Computed values

YVB<sub>4</sub> (space group Pbam) / r²SCAN / reflectance (450 nm): 45 % / reflectance (550 nm): 46 % / reflectance (633 nm): 47 % / reflectance (650 nm): 48 %
MoRh<sub>5</sub> (space group Cmmm) / r²SCAN / reflectance (450 nm): 73 % / reflectance (550 nm): 75 % / reflectance (633 nm): 76 % / reflectance (650 nm): 76 %